First-principles data

Ba₂Cu₃O₅ (Immm)
functional: r²SCAN
constant-volume heat capacity at 50 K: 50 J/(mol K)
constant-volume heat capacity at 100 K: 117 J/(mol K)
constant-volume heat capacity at 200 K: 190 J/(mol K)
constant-volume heat capacity at 298 K: 218 J/(mol K)
constant-volume heat capacity at 600 K: 241 J/(mol K)
constant-volume heat capacity at 1000 K: 246 J/(mol K)